Calculated properties

crystal & symmetry & functional & unit cell volume (24 atoms) [Å³] \\
\hline
RbTlSiS3 & C2/m & r2SCAN+rVV10 & 664.8 \\